IrSi₃As₃ (space group R3c) was studied in DFT (r2SCAN), where its total magnetic moment per atom equals 0.00 Bohr magnetons per atom.
Fe₄NiAl₈ (space group I4̄2m) was studied in DFT (r2SCAN), where its calculated density equals 4.87 g/cm^3, its energy above the convex hull of competing phases equals 79 meV atom⁻¹, its E_coh per atom equals 4.25 eV/atom and its DOS at EF equals 0.34 per eV per atom.
TiMoN (space group R3m) (on the lattice of TiMoC) was studied in MACE-MPA-0 (machine-learned potential), where its lowest q = 0 optical phonon frequency ν_opt (minus sign if imaginary) equals 130.6 cm-1.
Li2MgCdSb2 (space group P-4m2) was studied in hybrid DFT (HSE06), where its calculated energy band gap equals 1.59 eV.
Within PBE+SOC, an ultrathin sheet of GeSb₂S₄ (bilayer, one layer rotated by 180°, S directly above Sb) is found to have a D(E) averaged from about 0.2 eV below to about 0.2 eV above EF of 0.103 states/eV per atom.
Within DFT (r2SCAN), SrCu₂SiSe₄ (space group I222) is found to have a calculated density of 4.92 g/cm^3, an energy above the convex hull of competing phases of 39 meV atom⁻¹ and an E_coh per atom of 3.89 eV/atom.
CsMnCl₄ (space group P2₁/c) was studied in r2SCAN+U, where its atomic volume equals 29.5 Å³/atom.
Within DFT (r2SCAN), Ta₂MnCo₃Ir₂ (space group Fmmm) is found to have an E_f of -0.31 eV/atom.
Within DFT (r2SCAN), Zr₃Al₃C₅ (space group R3m) is found to have an E_f of -0.66 eV/atom.
LaPtAl₃ (space group I4mm) was studied in DFT (r2SCAN), where its bulk modulus B equals 98 GPa.
a crystal of MoS₂ grown at anion share 0.7 and a temperature of 700 °C, with niobium doping of 10^20.3 per cm³ was studied in HSE06 defect energies with mass action (remark: in holes, at the solubility limit), where its log10 doping limit (cm⁻³) equals 19.77.
Within DFT (r2SCAN), SrPtCd (space group P6̄2m) is found to have a calculated energy band gap of 0.00 eV.